Simulation summary

1. Cu3VSeS3(0001) (R3m), top layer 3 Cu, then SeS3, from the bulk band edges: HSE06 CBM depth below vacuum 4.69 eV
2. Sc6Ir5Zn (Immm): r²SCAN average net Bader charge per Sc atom 1.61 e, average net Bader charge per Ir atom -1.82 e, average net Bader charge per Zn atom -0.57 e
3. BaMgBO3F (P-6): r²SCAN mean atomic volume 13.5 Å3/atom
4. Ba2Pt4InSn3 (P-4m2), 119Sn Mössbauer effect: r²SCAN average Mössbauer isomer shift (IS) referenced to CaSnO3 or SnO2 1.79 mm/s
5. TiPS (Immm): PBEsol+DMFT maximum dynamically screened moment of a d shell in the paramagnetic state 0.067 μB, max. instantaneous d moment 1.547 μB, effective mass enhancement 1.072
6. Ba3Ga2Ge2 (Immm): PBEsol Debye temperature from elastic constants 215.2 K
7. Nb2PtAl3 (P63/mmc): r²SCAN ρph(300 K) in the ab plane 31.22 μΩ·cm, c-axis ρe-ph at 300 K 9.083 μΩ·cm, total EPC strength λ 0.130, mean free path of electrons at 300 K 16.94 nm
8. C14H14I6Sn (Cc): SG4 electron effective mass m* 0.48 m0
9. Sr2AlSbTe5 (Cmc21): r2SCAN+rVV10 Vzz(Al) -1.03 ×10²¹ V/m², EFG asymmetry parameter η at the Al site 0.63, Al quadrupolar coupling constant CQ (absolute value) 3.65 MHz, Al NQR frequency ν_NQR (highest line) 1.03 MHz, Vzz(Sb) -6.51 ×10²¹ V/m², EFG asymmetry parameter η at the Sb site 0.15
10. Nb3In (Pm-3n): PET-OMAD-S (machine-learned potential) formation energy -0.01 eV atom⁻¹
11. VCrAl (I4mm): r²SCAN mean V Bader volume 13.0 Å^3, mean Cr Bader volume 15.5 Å^3, mean Al Bader volume 13.5 Å^3
12. Sc2RuP (Amm2): r²SCAN ε″ (interband, 3 eV) 14, ε″ (interband, 5 eV) 8.1